Computed values

Q: What does r2SCAN give for LiAuSn (space group P63/mmc)?
A: The spectral bandwidth of optical hyperbolicity is 0.00 eV, the C* is 0.00, the perceptual lightness L* is 85, the CIELAB a* is 0.00, the b* is 0.00 and the lowest plasma energy ħω_p over all polarisations is 5.74 eV.

Q: What does r2SCAN give for BaIn6Sb2 (space group P4/mmm)?
A: The spectral bandwidth of optical hyperbolicity is 0.00 eV, the C* is 3, the perceptual lightness L* is 88, the CIELAB a* is 2, the b* is 2 and the lowest plasma energy ħω_p over all polarisations is 4.86 eV.

Task: estimate the r2SCAN result for Lu1 S2 Se1 (space group Cmcm, orthorhombic).
Answer: spectral bandwidth of optical hyperbolicity 2.65 eV, C* 12, perceptual lightness L* 85, CIELAB a* -4, b* 11 and lowest plasma energy ħω_p over all polarisations 0.29 eV

Q: What does r²SCAN+rVV10 give for Au2 Br1 Tl2 (space group I4/mmm, tetragonal)?
A: The spectral bandwidth of optical hyperbolicity is 1.05 eV, the C* is 7, the perceptual lightness L* is 66, the CIELAB a* is -6, the b* is -2 and the lowest plasma energy ħω_p over all polarisations is 0.83 eV.

Q: What does r2SCAN give for Cd5 Hg1 Li2 Mg2 (space group Amm2, orthorhombic)?
A: The spectral bandwidth of optical hyperbolicity is 0.00 eV, the C* is 1, the perceptual lightness L* is 91, the CIELAB a* is 0.00, the b* is 0.00 and the lowest plasma energy ħω_p over all polarisations is 5.85 eV.

Q: What does r2SCAN give for Al1 Ca1 Pd1 (space group Pbcm, orthorhombic)?
A: The spectral bandwidth of optical hyperbolicity is 0.00 eV, the C* is 3, the perceptual lightness L* is 81, the CIELAB a* is -1, the b* is 2 and the lowest plasma energy ħω_p over all polarisations is 2.41 eV.

Q: What does r2SCAN give for As3 Ca2 Pd4 (space group I-4m2, tetragonal)?
A: The spectral bandwidth of optical hyperbolicity is 0.03 eV, the C* is 6, the perceptual lightness L* is 73, the CIELAB a* is 5, the b* is 3 and the lowest plasma energy ħω_p over all polarisations is 2.29 eV.

Task: estimate the r2SCAN result for In1 Li1 Zn1 (space group P6$_3$/mmc, hexagonal).
Answer: spectral bandwidth of optical hyperbolicity 0.00 eV, C* 5, perceptual lightness L* 86, CIELAB a* 0.00, b* -5 and lowest plasma energy ħω_p over all polarisations 6.11 eV